LaCu2Si (R-3m) by r2SCAN meta-GGA → conventional cell volume (hexagonal axes, Z = 3) 222.3 Å³
Sn₂HgMgAs₄ (#82) by r2SCAN meta-GGA → conventional cell volume 448.8 Å³, number of formula units Z 2
GeTiO₄ (#113) by DFT (PBE) → conventional cell volume 122.8 Å³, number of formula units Z 2
CuAu-ordered In₀.₅Ga₀.₅Sb by PET-MAD-S 1.6 (machine-learned potential) → conventional cell volume 127.7 Å³, number of atoms in the cell 4